Formula; Symmetry; Functional; Result
SnGeO4; P-421m; r²SCAN; "volume of the conventional unit cell 128.4 Å³; number of formula units Z 2"
CuRhScSi₂; F222; HSEsol+SOC; volume of the conventional unit cell (Z = 4) 292.3 Å³